BaMg$_{2}$Sb$_{2}$ [P$\bar{3}$m1], magnesium vacancy (V$_\text{Mg}$), defect formation energy minimized over growth conditions by r2SCAN+rVV10 with HSE06 band edges => E$_{form}$ at the VBM (q = -1) 2.47 eV, E$_{form}$ at the VBM (q = -2) 2.76 eV
Y$_{4}$C$_{7}$ [P2$_{1}$/c], nitrogen at the carbon position (N$_\text{C}$), Wyckoff site 2a, (x, y, z) = (0, 0, 0), atomic chemical potentials minimizing the defect formation energy by r2SCAN with HSE06 band edges (remark: Its formation energy is below zero at every Fermi level, so either the crystal takes up this defect in bulk, or a competing phase that would limit it isn't listed) => defect formation energy E^f for a mid-gap Fermi level -0.55 eV
Pd$_{13}$Sb$_{2}$ [P$\bar{1}$] by r2SCAN => d$_{NN}$(Pd–Sb) 2.75 Å, Pd–Pd nearest-neighbor distance 2.77 Å
C$_{9}$Cl$_{5}$N [P$\bar{1}$] by RS-DDH (remark: doubtful: the k-mesh, or the interpolation on it, may be too coarse) => theoretical minimum vertical band gap 4.639 eV
MnPd6In [Cmmm] by EV93 => density of states within about 0.4 eV of the Fermi energy 0.739 states/eV per atom, spin polarisation of the electronic states near the Fermi level 2.87 %, maximum local spin moment 3.995 Bohr magnetons
Cs$_{2}$SrZn$_{3}$F$_{12}$ [R$\bar{3}$m] by r2SCAN => Zn magnetic moment 0.22 Bohr magnetons
Pd$_{7}$In [I4/mmm] by r2SCAN => product of resistivity and electron mean free path along the least favourable axis 13.5 ×10⁻¹⁶ Ω m²
Ba$_{3}$Sc$_{2}$H$_{2}$O$_{5}$ [I4/mmm], temp. 600 K by r2SCAN => lattice thermal conductivity 3.0 W/m·K, isotopically pure lattice thermal conductivity 3.0 W/m·K, κ$_{L}$ at 100 nm grain size 2.2 W/m·K, thermal diffusivity of the lattice 1.3 mm²/s, C$_{V}$ 2.37 MJ/(m³ K), anharmonic phonon line width in % of frequency (heat-capacity-weighted average) 5.8
MoNi$_{2}$Pt$_{2}$ [C2/m] by r2SCAN => electric field gradient V$_{zz}$ at Mo 4.79 ×10²¹ V/m², electric field gradient asymmetry η at the molybdenum nucleus 0.37, unsigned quadrupole coupling constant (QCC) of Mo 2.55 MHz, highest ν$_{NQR}$(Mo) 0.746 MHz, electric field gradient V$_{zz}$ at Ni -2.39 ×10²¹ V/m², electric field gradient asymmetry η at the nickel nucleus 0.59
ZnO [P63mc], Al on Zn's site, site 2b at 1/3 2/3 0.17, in the growth that favours it most by r2SCAN with HSE06 band edges (remark: further charges may be stable) => E$_{form}$ at the VBM (q = +1) -2.28 eV
Na$_{3}$Ir$_{2}$O$_{6}$ [R$\bar{3}$] by r2SCAN => magnetic moment 0.0 μB per atom
La$_{2}$PtCu$_{3}$ [Imm2] by PBEsol => average volume per atom 20 A^3/atom
Li$_{2}$AgNpCl$_{8}$ [P$\bar{1}$] by r2SCAN+rVV10 => magnetic polarization J 0.078 T
Cu$_{2}$MgTe$_{3}$ [P2$_{1}$/m] by r2SCAN+rVV10 => g(E$_{F}$) 0.26 per eV per atom
Ta$_{3}$NbW$_{2}$C$_{3}$ [P3m1], ordered, space group P3m1, 12% unlike pairs by PET-OMAD-S (machine-learned potential) => heat of formation -0.4 eV atom⁻¹
LiCo$_{2}$O$_{4}$ [P2/m] by HSE06 => theoretical band gap 2.4 eV